VAu<sub>5</sub> (P4/mmm) | MACE-MPA-0 (machine-learned potential) (remark: not the ground state) | lowest optical phonon at the zone centre (negative if imaginary) 32.78 cm⁻¹
MnAlSiO5 (Pnnm) | r2SCAN+U | lowest optical vibration at Γ 132 cm⁻¹
HfSnS<sub>2</sub>Te<sub>2</sub> (P3m1), uniaxially strained by +3% along [11-20] | r2SCAN+D3(BJ) (remark: doubtful: two programs disagree under rVV10) | energy relative to the unstrained cell 5.965 meV/atom
cubic BaOsO<sub>3</sub>, antimony at the osmium position, 1 out of 7 | HSE06 hybrid DFT | net spin moment of the cell 13 μB | largest spin moment on one atom 1.221 μB
CaIn2As2 (R-3m) | r2SCAN+rVV10 shifted to the HSE06 gap | calculated onset above band gap 0.26 eV | onset of direct absorption at 10 per μm 2.19 eV | direct absorption at 589 nm 8.0 per μm | efficiency of an ideal solar cell 0.5 μm thick by direct absorption 11.1 %
Pt6Cu5Ga (Immm) | r2SCAN meta-GGA | unscreened plasma energy of free electrons 6.15 eV | least unscreened plasma energy over polarisations 5.91 eV | plasmonic quality −ε1/ε2 at 633 nm 0.36 | sunlight absorbed by an opaque piece 33 % | daylight through a 10 nm film 27 % | width of hyperbolic range 0.00 eV
La<sub>4</sub>P<sub>3</sub>Se (Cmmm) | r2SCAN+rVV10 | elastic constant (C44) 33.0 GPa | elastic constant (C55) 78.0 GPa | elastic constant (C66) 33.1 GPa
Ag3AsS4 (I-42m) | HSE06 hybrid DFT | formation energy -0.2 eV/atom
bixbyite In2O3 (Ia-3), Ti on In's site next to a vacancy of O | HSE06 hybrid DFT | transition level above valence band (+3/+1) 2.50 eV | transition level below conduction band (+3/+1) 0.10 eV
WZnAl<sub>2</sub>(100) (I-4m2), film thickness 7.4 Å | DFT (PBEsol) | surface energy 2.4 J/m2
CaLaAsTe (R3m) | r2SCAN+rVV10 (remark: without LO-TO splitting) | highest zone-center phonon 207 cm-1
YHOSe (P2<sub>1</sub>/m), -4.5% (001) biaxial strain, out-of-plane dimension fixed | DFT (PBEsol) | lowest optical phonon at the zone centre (negative if imaginary) 93.46 cm⁻¹
RuI2Cl (Amm2) | r2SCAN+rVV10 | sunlight absorbed by an opaque piece 71 % | daylight through a 10 nm film 53 % | width of hyperbolic range 0.00 eV | mean interband ε2 from 800 to 2500 nm 2.6
Al<sub>2</sub>Ge<sub>2</sub>O<sub>7</sub> (C2/c), mobile electrons | HSE06 + SOC | Seebeck coefficient at 900 K (doping 1e+18 per cm³) -519 μV/K | Seebeck coefficient at 900 K (doping 1e+19 per cm³) -323 μV/K | Seebeck coefficient at 900 K (doping 1e+20 per cm³) -144 μV/K
SiICl<sub>2</sub> (C2/m) | r2SCAN+rVV10 | energy above hull 42 meV/atom | cohesive energy 3.25 eV/atom | density 2.74 g/cm³ | formation energy with spin-orbit coupling -1.021 eV/atom
YBO<sub>2</sub>Se(130) (Cmc2<sub>1</sub>), Se termination above O, from the bulk band edges | HSE06 hybrid DFT | surface ionization energy 6.6 eV
YScV<sub>2</sub>O<sub>8</sub> (I-4m2) | r2SCAN meta-GGA | mean phonon frequency (Y) 194 cm-1 | mean phonon frequency (Sc) 213 cm-1 | mean phonon frequency (V) 429 cm-1 | mean phonon frequency (O) 431 cm-1
β-Ga<sub>2</sub>O<sub>3</sub>, phosphorus diffusing interstitially, +3 charge state | r2SCAN meta-GGA | migration barrier (along [0 1 0]) 1.97 eV | upper bound on the migration barrier (within the (2 0 1) plane) 2.92 eV | upper bound on the migration barrier (in all three dimensions) 3.02 eV
Cd<sub>4</sub>TeSe<sub>2</sub>S (I-42m), fluorine at the selenium position, at the chemical potential limit most favorable to the defect | r2SCAN+rVV10 with HSE06 band edges (remark: further charges may be stable) | formation energy with Fermi level in mid gap 0.78 eV
IrIn3 (Cmcm) | r2SCAN meta-GGA | magnetic moment 0.0 μB/atom
Mg<sub>2</sub>Cd<sub>2</sub>Te<sub>3</sub>Se (C2), tellurium vacancy, Wyckoff position 2a at (0, 0.26, 0), chemical potentials most favourable to the defect | r2SCAN+rVV10 with HSE06 band edges (remark: further charges may be stable) | formation energy with Fermi level in mid gap 1.96 eV
Sc2V2O7 (Fd-3m) | r2SCAN+U | shear modulus 102 GPa | Young's modulus 265 GPa | Poisson ratio 0.30 | density 4.43 g/cm³ | hydrostatic bulk modulus 223 GPa | universal anisotropy index 0.45
AgCuCdGaS<sub>4</sub> (I-4) | r2SCAN meta-GGA (remark: the magnetic order is undecided) | magnetic moment 0.1 μB/atom
Rb<sub>2</sub>Sb<sub>2</sub>Te<sub>5</sub> (P-1) | r2SCAN+rVV10 | density 4.87 g/cm³ | energy above competing phases 71 meV/atom | cohesive energy 2.67 eV/atom